Computed values

## K3InP2 (Ibam), temperature: 300
r²SCAN+rVV10 results
relative weight of four-phonon processes in the scattering of heat-conducting phonons at 300 K (r2SCAN Boltzmann transport): 15 %
cutoff MFP giving half of the total lattice thermal conductivity at 300 K by the BTE with the r2SCAN meta-GGA: 13.9 nm

## trigonal Hg2W2TeSe3 (P3m1)
r²SCAN+rVV10 results
remark: without LO-TO splitting
highest phonon wavenumber at q = 0 (without LO–TO splitting): 302 cm^-1

## Sr2NiTaO6 (I4/m)
r²SCAN+U results
remark: the magnetic order is undecided
net magnetization: 0.00 μB/atom

## trigonal PdSeS (P3m1)
r²SCAN+rVV10 results
E_f: -0.28 eV atom⁻¹

## tetragonal BaAl4 (I4/mmm), (100) surface, 6.8 Å film
PBEsol+D3(BJ) results
workfunction: 3.68 eV

## rhombohedral potassium lanthanum sulfide (R-3m), +4.5% biaxial strain in the (0001) plane
DFT (LDA) results
lowest q = 0 optical phonon frequency ν_opt (minus sign if imaginary): 98.07 cm^-1

## Cs2TlAsI6 (R-3)
r²SCAN with spin-orbit coupling results
r2SCAN VBM valley splitting: 0.000 meV

## cubic Ti2ReTc (Fm-3m)
DFT-r2SCAN results
density: 10.61 g/cm³
cohesive energy (E_coh): 6.27 eV atom⁻¹
electronic density of states at the Fermi level N(E_F): 0.71 per eV per atom